First-principles data

[PET-OMat-S (machine-learned potential)] In2B2AlP5 (space group R3m): cell volume V (hexagonal axes) = 570.4 Å³, number of atoms in the cell = 30
[DFT (r2SCAN)] Na4Li8Sn3Sb (space group Pm-3m): cell volume V (16 atoms) = 324.6 Å³, volume per atom = 20.29 Å³
[r2SCAN+D3(BJ)] tetragonal aluminum tantalate (space group P-4m2, no. 115): cell volume V = 58.35 Å³, number of atoms in the cell = 6
[hybrid DFT (HSE06)] BaSiF6 (space group R-3m): cell volume V (hexagonal axes, 24 atoms) = 319.8 Å³, volume per atom = 13.32 Å³
[DFT (r2SCAN)] rhombohedral ErAgS2 (space group R-3m, no. 166): cell volume V (hexagonal axes, Z = 3) = 252.1 Å³, volume per atom = 21.01 Å³
[HSE06+D3] ZrSnSSe3 (space group Pm): cell volume V (12 atoms) = 310.0 Å³
[DFT (r2SCAN)] SrMgBeN2 (space group I4mm): cell volume V (10 atoms) = 146.2 Å³
[DFT-PBE] orthorhombic VTa2O3 (space group Imma, no. 74): cell volume V (24 atoms) = 285.4 Å³
[DFT-PBEsol] tetragonal Co3Ru3MoTi (space group P4mm, no. 99): cell volume V = 99.71 Å³, number of atoms in the cell = 8, volume per atom = 12.46 Å³
[DFT (r2SCAN)] rhombohedral Co3TcSi4 (space group R3, no. 146): cell volume V (hexagonal axes, 24 atoms) = 277.0 Å³
[DFT (r2SCAN)] rhombohedral CdRb4AsP (space group R3m, no. 160): cell volume V (hexagonal axes) = 879.5 Å³, number of atoms in the cell = 21, volume per atom = 41.88 Å³
[MACE-MPA-0+D3(BJ) (machine-learned potential)] hexagonal sodium antimonide (space group P63/mmc, no. 194): cell volume V = 220.0 Å³, number of formula units Z = 2